Na2UN3 in C2/m by r2SCAN => energy above hull 63 meV/atom, cohesive energy 4.49 eV/atom, density 6.22 g/cm³, formation energy with spin-orbit coupling -0.866 eV/atom
C3H5N9O4 in P2_1/m by r²SCAN+rVV10 => energy above hull 487 meV/atom, cohesive energy 4.35 eV/atom, density 1.99 g/cm³
C8H19NO8 in P-1 by r²SCAN+rVV10 => energy above hull 118 meV/atom, cohesive energy 4.35 eV/atom, density 1.55 g/cm³
Re2O4Cl5 in P1 by r²SCAN+rVV10 => energy above hull 6 meV/atom, cohesive energy 4.34 eV/atom, density 4.28 g/cm³, formation energy with spin-orbit coupling -1.238 eV/atom
UPbBr6 in C2/c by r²SCAN+rVV10 => energy above hull 20 meV/atom, cohesive energy 3.63 eV/atom, density 5.21 g/cm³, formation energy with spin-orbit coupling -1.349 eV/atom
SnInFe2O6 in P1 by r²SCAN+U => energy above hull 39 meV/atom, density 6.37 g/cm³, formation energy with spin-orbit coupling -1.754 eV/atom
MnCu2Ac3O9 in P-3m1 by r²SCAN+U => energy above hull 0.0 meV/atom, density 9.21 g/cm³, formation energy with spin-orbit coupling -2.602 eV/atom
SrCaTi2Ge2O10 in P21 by r2SCAN => energy above hull 0.0 meV/atom, cohesive energy 5.95 eV/atom, density 4.41 g/cm³
PmBr2Cl in Cmcm by r²SCAN+rVV10 (remark: 4f levels left out) => energy above hull 10 meV/atom, density 4.99 g/cm³
MnBa2Te2F2 in P-4m2 by r²SCAN+rVV10 => energy above hull 0.0 meV/atom, cohesive energy 4.71 eV/atom, density 5.48 g/cm³, formation energy with spin-orbit coupling -2.603 eV/atom
Pu3AgTl2O12 in R-3m by r²SCAN+U => energy above hull 229 meV/atom, density 8.17 g/cm³
CdSr2AsP in Cmc2_1 by r²SCAN+rVV10 => energy above hull 7 meV/atom, cohesive energy 3.48 eV/atom, density 4.75 g/cm³
NaMgPSO3·9H2O in P2_1 by r²SCAN+rVV10 => energy above hull 3 meV/atom, cohesive energy 3.86 eV/atom, density 1.74 g/cm³
YCeNa2S4 in P2/m by r2SCAN => energy above hull 7 meV/atom, cohesive energy 4.87 eV/atom, density 3.52 g/cm³
UCu2Rb2S4 in C2/m by r2SCAN => energy above hull 0.0 meV/atom, cohesive energy 4.26 eV/atom, density 5.18 g/cm³, formation energy with spin-orbit coupling -1.299 eV/atom
Bi2TlLiO6 in R3 by r2SCAN => energy above hull 62 meV/atom, cohesive energy 3.66 eV/atom, density 8.66 g/cm³, formation energy with spin-orbit coupling -1.026 eV/atom
Ba6Sr2Ni in Fm-3m by r2SCAN => energy above hull 34 meV/atom, cohesive energy 2.27 eV/atom, density 3.40 g/cm³
C12H8CdN2O4S in P-421m by r²SCAN+rVV10 => energy above hull 310 meV/atom, cohesive energy 5.11 eV/atom, density 1.92 g/cm³
Hg7O3Cl2 in Pbcm by r2SCAN => energy above hull 0.0 meV/atom, cohesive energy 1.65 eV/atom, density 9.27 g/cm³, formation energy with spin-orbit coupling -0.456 eV/atom
CrAgF6 in P-1 by r²SCAN+U => energy above hull 0.0 meV/atom, density 4.41 g/cm³
BaCu2P2O8 in P-1 by r²SCAN+U => energy above hull 8 meV/atom, density 4.15 g/cm³
CuAsS2 in Pnma by r²SCAN+rVV10 => energy above hull 47 meV/atom, cohesive energy 3.57 eV/atom, density 4.45 g/cm³
BaSeF in C2/m by r²SCAN+rVV10 => energy above hull 0.0 meV/atom, cohesive energy 4.89 eV/atom, density 5.40 g/cm³
CdSeF6 in R-3 by r2SCAN => energy above hull 121 meV/atom, cohesive energy 3.05 eV/atom, density 4.37 g/cm³